At the r2SCAN+U level, rhombohedral FeAlB$_2$O$_6$ (R$\bar{3}$) shows a unit cell volume (hexagonal axes, 30 atoms) of 254.1 Å³ and a volume per atom of 8.470 Å³.
According to DFT-r2SCAN, trigonal MoGd$_2$Ra$_3$O$_9$ (P$\bar{3}$m1) has a unit cell volume of 245.6 Å³ and a number of atoms in the cell of 15.
At the DFT-r2SCAN level, half-Heusler ScPdSb (F-43m) shows a unit cell volume of 255.8 Å³ and a number of atoms in the cell of 12.
According to DFT-r2SCAN, monoclinic Pu$_5$Mn$_2$S$_{12}$ (C2/m) has a unit cell volume (Z = 2) of 869.1 Å³ and a volume per atom of 22.87 Å³.
According to DFT-PBEsol, trigonal CuIrSbAs (P3m1) has a unit cell volume of 71.60 Å³ and a number of atoms in the cell of 4.
At the vdW-DF-cx level, cesium-I shows a unit cell volume of 219.6 Å³ and a number of atoms in the cell of 2.
According to DFT-PBEsol, rhombohedral TaNi$_2$MgO$_6$ (R3) has a unit cell volume (hexagonal axes) of 301.9 Å³ and a number of formula units Z of 3.
At the DFT-r2SCAN level, Mg2Zn3S2Te3 (R3m) shows a unit cell volume (hexagonal axes) of 792.6 Å³ and a number of formula units Z of 3.